First-principles data

| Crystal | Space group | System | Theory | Remark | Electronic heat capacity coefficient γ [mJ/(mol K²)] |
|---|---|---|---|---|---|
| LaRhPF(100) | P4/nmm | 7.8 Å thick | PBEsol+DMFT | - | 4.964 |
| LaMn₂B₂ | Fmmm | - | PBEsol+DMFT | - | 24.905 |
| LaCo₂BGe | I4mm | - | PBEsol+DMFT | - | 8.835 |
| FeCo₂NiB₂ | Fmm2 | - | PBEsol+DMFT | - | 77.28 |
| Rh₄Ni | I4/m | - | PBEsol+DMFT | - | 21.545 |
| RhSn₂ | Cmce | +2% [100] uniaxial strain, lateral dimensions fixed | PBEsol+DMFT | - | 2.448 |
| TaCo | Pm-3m | - | PBEsol+DMFT | not the ground state | 15.604 |
| Mo₂CrPdN | P4/mmm | - | PBEsol+DMFT | - | 26.195 |
| CrIrSe | Cmcm | - | PBEsol+DMFT | - | 3.957 |
| TiV₃N₄ | Pm3̄m | - | PBEsol+DMFT | - | 24.640 |
| D022 vanadium trialuminide (VAl3) | - | sheared by +4.5% between the [100] and [001] axes | PBEsol+DMFT | - | 3.056 |
| BaNiSb | P2₁3 | - | PBEsol+DMFT | - | 4.095 |
| ErCr₂Ga₂ | I4/mmm | - | PBEsol+DMFT | - | 14.220 |
| Mn2C | Pnnm | +1.6% uniaxial strain along [010] | PBEsol+DMFT | - | 24.279 |
| NbMoN | P4/nmm | - | PBEsol+DMFT | - | 2.073 |
| Mn₃Cr₈Si₅ | Pm3̄m | - | PBEsol+DMFT | - | 209.8 |
| TaPd5 | Cmmm | +0.8% biaxial strain in the (010) plane | PBEsol+DMFT | - | 6.660 |
| MoRh₈ | I4/mmm | -1% equibiaxial strain in (001) | PBEsol+DMFT | - | 27.945 |
| Cr2InC | P63/mmc | - | PBEsol+DMFT | - | 14.872 |
| Ta₄CrC₄ | I4/m | - | PBEsol+DMFT | - | 10.890 |
| MgFeNi₂C | P4/mmm | - | PBEsol+DMFT | - | 8.765 |
| ScTi₂Co₃ | P4/mmm | - | PBEsol+DMFT | - | 22.578 |
| Ti₅Co₄Ag | P4/mmm | - | PBEsol+DMFT | - | 48.32 |
| HfWNb₂C₄ | Pmmm | - | PBEsol+DMFT | - | 6.096 |